According to r2SCAN meta-GGA, Zn2GaMg (P-1) has a cell volume of 66.19 Å³, a number of formula units Z of 1 and a volume per atom of 16.55 Å³.